1. Hf<sub>3</sub>TiAl<sub>8</sub> [R3m, rhombohedral]: r2SCAN shear modulus μ 106 GPa, Young's modulus 249 GPa, Poisson's ratio ν 0.17, D<sub>calc</sub> 6.58 g cm⁻³, B 126 GPa, elastic anisotropy (universal index) 0.02
2. P6/mmm NdGa<sub>2</sub>(0001) grown on Cm ScAl<sub>3</sub>N<sub>4</sub>(010) [wurtzite (11-20)], fit 2: r²SCAN+rVV10 minimum atom–atom distance between film and substrate 2.31 Å, dipole-induced potential shift at the interface 0.339 eV
3. NaRhSe2 [R-3m]: TASK effective mass of electrons 0.38 m_0
4. Fe<sub>3</sub>Pt on Si(100): r²SCAN with HSE06 band edges (remark: this method failed its lab check) Schottky barrier Φ<sub>n</sub> 0.50 eV, Schottky barrier Φ<sub>p</sub> 0.62 eV